Calculated properties

Task: estimate the r²SCAN result for Co$_{4}$FeV$_{3}$ (Amm2).
Answer: energy above the convex hull 153 meV per atom, cohesive energy 4.72 eV per atom, density of states at the Fermi level 0.58 per eV per atom, band-structure Sommerfeld coefficient γ$_{band}$ 11.04 mJ/(mol K²) and crystallographic density D$_{x}$ 7.92 g cm⁻³

Task: estimate the r²SCAN result for AlNi$_{8}$Y$_{3}$ (R3m).
Answer: energy above the convex hull 55 meV per atom, cohesive energy 4.81 eV per atom, density of states at the Fermi level 0.74 per eV per atom, band-structure Sommerfeld coefficient γ$_{band}$ 20.8 mJ/(mol K²) and crystallographic density D$_{x}$ 7.39 g cm⁻³

Task: estimate the r2SCAN+U result for Tc$_{2}$CoBa$_{3}$O$_{9}$ (C2/m).
Answer: energy above the convex hull 1 meV per atom, density of states at the Fermi level 0.16 per eV per atom, band-structure Sommerfeld coefficient γ$_{band}$ 5.7 mJ/(mol K²) and crystallographic density D$_{x}$ 6.83 g cm⁻³

Task: estimate the r²SCAN result for PtPd$_{8}$Ba$_{3}$ (R-3m).
Answer: energy above the convex hull 0.0 meV per atom, cohesive energy 4.26 eV per atom, density of states at the Fermi level 0.82 per eV per atom, band-structure Sommerfeld coefficient γ$_{band}$ 23.2 mJ/(mol K²), crystallographic density D$_{x}$ 9.92 g cm⁻³ and E$_{form}$ (SOC) -0.536 eV per atom

Q: What does r²SCAN give for BaSr4Mg5 (P4/mmm)?
A: The energy above the convex hull is 40 meV per atom, the cohesive energy is 1.82 eV per atom, the density of states at the Fermi level is 0.85 per eV per atom, the band-structure Sommerfeld coefficient γ$_{band}$ is 20.0 mJ/(mol K²) and the crystallographic density D$_{x}$ is 2.67 g cm⁻³.

Q: What does r²SCAN give for AuSc$_{3}$Si$_{3}$ (Pnma)?
A: The energy above the convex hull is 5 meV per atom, the cohesive energy is 5.05 eV per atom, the density of states at the Fermi level is 0.29 per eV per atom, the band-structure Sommerfeld coefficient γ$_{band}$ is 4.76 mJ/(mol K²), the crystallographic density D$_{x}$ is 5.58 g cm⁻³ and the E$_{form}$ (SOC) is -0.850 eV per atom.

Task: estimate the r²SCAN result for NiGeP (P21/c).
Answer: energy above the convex hull 47 meV per atom, cohesive energy 4.25 eV per atom, density of states at the Fermi level 0.13 per eV per atom, band-structure Sommerfeld coefficient γ$_{band}$ 0.90 mJ/(mol K²) and crystallographic density D$_{x}$ 6.23 g cm⁻³

Task: estimate the r²SCAN result for AlGa$_{2}$Ir (Cmcm).
Answer: energy above the convex hull 72 meV per atom, cohesive energy 4.57 eV per atom, density of states at the Fermi level 0.32 per eV per atom, band-structure Sommerfeld coefficient γ$_{band}$ 3.04 mJ/(mol K²), crystallographic density D$_{x}$ 9.35 g cm⁻³ and E$_{form}$ (SOC) -0.461 eV per atom

Q: What does r²SCAN give for Ba2Au4Sn3Bi (P-4m2)?
A: The energy above the convex hull is 12 meV per atom, the cohesive energy is 3.60 eV per atom, the density of states at the Fermi level is 0.45 per eV per atom, the band-structure Sommerfeld coefficient γ$_{band}$ is 10.6 mJ/(mol K²), the crystallographic density D$_{x}$ is 9.99 g cm⁻³ and the E$_{form}$ (SOC) is -0.618 eV per atom.

Q: What does r²SCAN give for CrUC$_{2}$ (Pnma)?
A: The energy above the convex hull is 15 meV per atom, the cohesive energy is 6.25 eV per atom, the density of states at the Fermi level is 0.42 per eV per atom, the band-structure Sommerfeld coefficient γ$_{band}$ is 4.00 mJ/(mol K²), the crystallographic density D$_{x}$ is 11.12 g cm⁻³ and the E$_{form}$ (SOC) is -0.259 eV per atom.

Task: estimate the r²SCAN result for PbCuYb (P6$_{3}$/mmc).
Answer: energy above the convex hull 51 meV per atom, cohesive energy 3.29 eV per atom, density of states at the Fermi level 0.80 per eV per atom, band-structure Sommerfeld coefficient γ$_{band}$ 5.67 mJ/(mol K²), crystallographic density D$_{x}$ 10.91 g cm⁻³ and E$_{form}$ (SOC) -0.401 eV per atom

Q: What does r²SCAN give for Sn$_{4}$VHf (I4/mcm)?
A: The energy above the convex hull is 105 meV per atom, the cohesive energy is 4.09 eV per atom, the density of states at the Fermi level is 0.42 per eV per atom, the band-structure Sommerfeld coefficient γ$_{band}$ is 5.94 mJ/(mol K²), the crystallographic density D$_{x}$ is 8.61 g cm⁻³ and the E$_{form}$ (SOC) is -0.077 eV per atom.

Task: estimate the r²SCAN result for Rh$_{8}$Cr (I4/mmm).
Answer: energy above the convex hull 3 meV per atom, cohesive energy 5.29 eV per atom, density of states at the Fermi level 1.13 per eV per atom, band-structure Sommerfeld coefficient γ$_{band}$ 24.03 mJ/(mol K²) and crystallographic density D$_{x}$ 11.83 g cm⁻³

Q: What does r²SCAN give for Nb$_{4}$Zr$_{2}$C$_{3}$Sb$_{3}$ (C2/c)?
A: The energy above the convex hull is 59 meV per atom, the cohesive energy is 6.27 eV per atom, the density of states at the Fermi level is 0.34 per eV per atom, the band-structure Sommerfeld coefficient γ$_{band}$ is 9.5 mJ/(mol K²), the crystallographic density D$_{x}$ is 7.95 g cm⁻³ and the E$_{form}$ (SOC) is -0.637 eV per atom.

Q: What does r2SCAN+rVV10 give for Bi$_{2}$In$_{3}$Ba$_{2}$ (C2/m)?
A: The energy above the convex hull is 78 meV per atom, the cohesive energy is 3.13 eV per atom, the density of states at the Fermi level is 0.36 per eV per atom, the band-structure Sommerfeld coefficient γ$_{band}$ is 5.95 mJ/(mol K²), the crystallographic density D$_{x}$ is 7.03 g cm⁻³ and the E$_{form}$ (SOC) is -0.634 eV per atom.

Task: estimate the r²SCAN result for Rh$_{2}$CrTi$_{3}$ (P4/mmm).
Answer: energy above the convex hull 26 meV per atom, cohesive energy 5.32 eV per atom, density of states at the Fermi level 0.64 per eV per atom, band-structure Sommerfeld coefficient γ$_{band}$ 9.00 mJ/(mol K²) and crystallographic density D$_{x}$ 7.69 g cm⁻³

Task: estimate the r²SCAN result for Zn$_{5}$Ag$_{4}$Nb (P4/mmm).
Answer: energy above the convex hull 53 meV per atom, cohesive energy 2.58 eV per atom, density of states at the Fermi level 0.30 per eV per atom, band-structure Sommerfeld coefficient γ$_{band}$ 7.2 mJ/(mol K²) and crystallographic density D$_{x}$ 9.06 g cm⁻³

Task: estimate the r²SCAN result for HfRhIrGa (I-4m2).
Answer: energy above the convex hull 0.0 meV per atom, cohesive energy 6.38 eV per atom, density of states at the Fermi level 0.21 per eV per atom, band-structure Sommerfeld coefficient γ$_{band}$ 1.96 mJ/(mol K²), crystallographic density D$_{x}$ 14.61 g cm⁻³ and E$_{form}$ (SOC) -0.935 eV per atom

Task: estimate the r²SCAN result for InZn$_{2}$Ba$_{3}$ (P4/mmm).
Answer: energy above the convex hull 56 meV per atom, cohesive energy 2.19 eV per atom, density of states at the Fermi level 0.68 per eV per atom, band-structure Sommerfeld coefficient γ$_{band}$ 9.66 mJ/(mol K²) and crystallographic density D$_{x}$ 5.12 g cm⁻³

Q: What does r²SCAN give for RuY$_{2}$La (Pnma)?
A: The energy above the convex hull is 0.0 meV per atom, the cohesive energy is 4.91 eV per atom, the density of states at the Fermi level is 0.92 per eV per atom, the band-structure Sommerfeld coefficient γ$_{band}$ is 8.72 mJ/(mol K²) and the crystallographic density D$_{x}$ is 6.11 g cm⁻³.

Q: What does r²SCAN give for Sc3CAs (Cmcm)?
A: The energy above the convex hull is 0.0 meV per atom, the cohesive energy is 5.54 eV per atom, the density of states at the Fermi level is 0.52 per eV per atom, the band-structure Sommerfeld coefficient γ$_{band}$ is 6.15 mJ/(mol K²) and the crystallographic density D$_{x}$ is 4.25 g cm⁻³.

Q: What does r²SCAN give for HfZrMnFe (F-43m)?
A: The energy above the convex hull is 140 meV per atom, the cohesive energy is 5.02 eV per atom, the density of states at the Fermi level is 1.05 per eV per atom, the band-structure Sommerfeld coefficient γ$_{band}$ is 9.92 mJ/(mol K²), the crystallographic density D$_{x}$ is 9.01 g cm⁻³ and the E$_{form}$ (SOC) is -0.036 eV per atom.

Q: What does r²SCAN give for La2MnPt3As4 (P-4m2)?
A: The energy above the convex hull is 128 meV per atom, the cohesive energy is 4.97 eV per atom, the density of states at the Fermi level is 0.34 per eV per atom, the band-structure Sommerfeld coefficient γ$_{band}$ is 8.1 mJ/(mol K²), the crystallographic density D$_{x}$ is 10.18 g cm⁻³ and the E$_{form}$ (SOC) is -0.996 eV per atom.

Task: estimate the r²SCAN result for ZnMg$_{3}$Ba$_{4}$ (Pmm2).
Answer: energy above the convex hull 79 meV per atom, cohesive energy 1.88 eV per atom, density of states at the Fermi level 0.87 per eV per atom, band-structure Sommerfeld coefficient γ$_{band}$ 16.40 mJ/(mol K²) and crystallographic density D$_{x}$ 3.31 g cm⁻³